Calculated properties

compound & symmetry & system & functional & remark & result & experiment \\
\hline
SrZnOS & Cmcm & - & HSE06 & - & formation energy -1.9 eV atom⁻¹ & - \\
Zn2Ge3O8 & P4332 & electrons & HSE06 + spin-orbit coupling & - & max. power factor/τ (T = 300 K) 2.3 ×10¹⁰ W/(m K² s); max. power factor/τ (T = 600 K) 6.3 ×10¹⁰ W/(m K² s); max. power factor/τ (T = 900 K) 11 ×10¹⁰ W/(m K² s) & - \\
Na3BiSc2Se6 & C2/m & - & r2SCAN & - & energy above the convex hull 10 meV/atom; cohesive energy 3.90 eV atom⁻¹; mass density 4.78 g/cm^3; ΔH$_{f}$ (incl. SOC) -1.475 eV atom⁻¹ & - \\
Mg$_{5}$AgGa$_{2}$ intermetallic & Pbam & - & r2SCAN & - & real dielectric function ε$_{1}$(633 nm) -29; ε$_{2}$ at 633 nm 24 & - \\
yttrium chromium molybdenum oxide (YCr$_{2}$MoO$_{6}$) & R3 & - & r2SCAN+U & - & magnetization M 0.3 Bohr magnetons per atom & - \\
Au1 Cu1 Mg2 Sc2 Zn2 & P$\bar{4}$m2 & - & r2SCAN & - & unscreened plasma frequency 5.11 eV; root-mean-square Fermi velocity 5.93 ×10⁵ m/s; ρλ 12.0 ×10⁻¹⁶ Ω m²; smallest principal plasma frequency 4.98 eV; largest intraband plasma frequency 5.18 eV; best-axis ρλ 11.7 ×10⁻¹⁶ Ω m² & - \\
rubidium gadolinium telluride (RbGdTe$_{4}$) & P4/nbm & at 300 K & r2SCAN+rVV10 & - & frequency below which phonons contribute 50% of κ$_{L}$ 35 1/cm; frequency below which phonons contribute 90% of κ$_{L}$ 76 1/cm & - \\
L12 ThRh$_{3}$(111) on top of hexagonal Ti$_{2}$AlC(0001) & - & - & r2SCAN+rVV10 & - & work of separation 4.59 J m⁻²; closest atomic contact across the interface 2.45 Å; contact potential across the interface -1.15 eV & - \\
Mo3Ru & Pm-3n & - & r2SCAN & - & Mo 4d contribution to N(E$_{F}$) in states per eV per Mo atom 0.88; Ru 4d contribution to N(E$_{F}$) in states per eV per Ru atom 1.10 & - \\
hafnium zirconium oxide (HfZr$_{3}$O$_{8}$) & P1 & positive charge carriers (holes) & r2SCAN + spin-orbit coupling & - & thermoelectric power (TEP) at 900 K with doping of 1e+18 per cubic centimetre 828 uV/K; thermoelectric power (TEP) at 900 K with doping of 1e+19 per cubic centimetre 629 uV/K; thermoelectric power (TEP) at 900 K with doping of 1e+20 per cubic centimetre 432 uV/K; thermoelectric power (TEP) at 900 K with doping of 1e+21 per cubic centimetre 244 uV/K & - \\
indium aluminum arsenide (In$_{7}$AlAs$_{8}$) & F$\bar{4}$3m & positive charge carriers (holes) & HSE06 + spin-orbit coupling & - & largest ratio of power factor to scattering time at 300 K with a thermopower of at least 100 μV/K in magnitude 6.0 ×10¹⁰ W/(m K² s); largest ratio of power factor to scattering time at 600 K with a thermopower of at least 100 μV/K in magnitude 24 ×10¹⁰ W/(m K² s) & - \\
B2 Cs1 O6 Ta1 & Pmn2$_{1}$ & - & HSE06 & - & ε$_{inf}$ 3.07; index of refraction (n) 1.75; birefringence Δn 0.018; normal-incidence reflectivity from ε$_{∞}$ 0.075; electronic polarisability 14.2 Å³ per formula unit & - \\
gold aluminum titanium sulfide (AuAl$_{2}$TiS$_{5}$) & Pmmm & - & r2SCAN+rVV10 & - & magnetization M 0.0 Bohr magnetons per atom & - \\
Fe3O4 & Imma & - & r2SCAN+U & - & energy above the convex hull 0.0 meV/atom; mass density 5.11 g/cm^3 & Fe3O4 (Fd-3m): density = 5.2 g/cm³ (293 K) \\
Br1 F2 Na1 Pb1 & P4mm & - & r2SCAN & - & main component V$_{zz}$ of the EFG tensor at Na 0.55 ×10²¹ V/m²; Na quadrupolar asymmetry parameter η$_{Q}$ 0.00; size of the Na NMR quadrupolar coupling C$_{Q}$ 1.40 MHz; highest ν$_{NQR}$(Na) 0.698 MHz; main component V$_{zz}$ of the EFG tensor at Pb 3.10 ×10²¹ V/m²; Pb quadrupolar asymmetry parameter η$_{Q}$ 0.00 & - \\
potassium vanadium oxide (KVO$_{3}$) & Pbcm & (130) slab & r2SCAN+U+rVV10 & perhaps lowered by a distortion & specific surface energy 0.5 J m⁻² & - \\
Li2 O9 S2 V1 & I4cm & - & r2SCAN+U & - & main component V$_{zz}$ of the EFG tensor at Li 0.097 ×10²¹ V/m²; Li quadrupolar asymmetry parameter η$_{Q}$ 0.37; size of the Li NMR quadrupolar coupling C$_{Q}$ 0.094 MHz; highest ν$_{NQR}$(Li) 0.048 MHz; main component V$_{zz}$ of the EFG tensor at V 5.90 ×10²¹ V/m²; V quadrupolar asymmetry parameter η$_{Q}$ 0.00 & - \\
titanium molybdenum gallium carbide (TiMo$_{2}$GaC$_{2}$) & P6$_{3}$/mmc & - & r2SCAN & - & mean Bader charge on titanium atoms 1.76 e; mean Bader charge on molybdenum atoms 0.85 e; mean Bader charge on gallium atoms -0.24 e; mean Bader charge on carbon atoms -1.61 e & - \\
LiErSe2 & R-3m & (0001) surface, ending in half a plane of Li over Se, from the bulk band edges & r2SCAN & 4f levels left out & surface electron affinity (EA) 2.5 eV & - \\
PtCuAl$_{4}$ intermetallic & R$\bar{3}$m & - & PBEsol & - & min. optical phonon freq. at Γ (imag. as negative) 93.36 1/cm; phonon-limited in-plane resistivity ρ$_{ab}$ at 300 K 6.369 μΩ cm; c-axis electron-phonon resistivity at 300 K 7.718 μΩ cm; electron-phonon mass enhancement parameter λ 0.342; mean free path of electrons at 300 K 14.58 nm & - \\
Mg1 Mo1 O6 Te1 & P312 & on the lattice of MgMnTeO6 & HSEsol & - & calculated smallest direct gap 1.352 eV & - \\
calcium rhodium arsenide (CaRhAs$_{2}$) & Cmcm & - & r2SCAN & - & (ρλ)_max (worst transport axis) 72.8 ×10⁻¹⁶ Ω m² & - \\
Fe$_{4}$ZnAl intermetallic & Cmcm & - & r2SCAN & - & (ρλ)_max (worst transport axis) 13.1 ×10⁻¹⁶ Ω m²; spin polarisation of the current 72 % & - \\
monoclinic ZrO$_{2}$ & P2$_{1}$/c & - & r2SCAN & - & elastic modulus c$_{44}$ 86.1 GPa; elastic modulus c$_{55}$ 88.7 GPa; elastic modulus c$_{66}$ 129 GPa; elastic modulus c$_{15}$ 47.6 GPa; elastic modulus c$_{25}$ -5.8 GPa; elastic modulus c$_{35}$ 9.1 GPa & - \\